First-principles data

We ran r2SCAN+rVV10 on C17H19NO2 (P21) and found that its calculated smallest valence-to-conduction band separation at the same k-point is 3.09 eV.
When FrH2Cl (Pmmn) is calculated with HSE, the calculated smallest valence-to-conduction band separation at the same k-point is 6.38 eV, the calculated electronic band gap E_g with SOC included is 6.10 eV and the calculated minimum direct band gap with spin-orbit coupling is 6.22 eV.
When B1 Ga1 Ni1 O4 (Cmcm) is calculated with HSE, the calculated smallest valence-to-conduction band separation at the same k-point is 4.79 eV.
We ran HSE on Er2HgS4 (Fd-3m) (remark: 4f levels left out) and found that its calculated smallest valence-to-conduction band separation at the same k-point is 1.20 eV and its calculated electronic band gap E_g with SOC included is 1.16 eV.
We ran r²SCAN on Cs3 H8 Tc1 (I-42m) and found that its calculated smallest valence-to-conduction band separation at the same k-point is 2.20 eV.
When Cr1 O6 Pt1 Ti1 (P42nm) is calculated with HSE, the calculated smallest valence-to-conduction band separation at the same k-point is 1.28 eV.
When Ba6 Fe8 S15 (I4/m) is calculated with HSE, the calculated smallest valence-to-conduction band separation at the same k-point is 1.18 eV.
When C16H10N4 (C2) is calculated with HSE, the calculated smallest valence-to-conduction band separation at the same k-point is 3.13 eV and the calculated electronic band gap E_g with SOC included is 3.13 eV.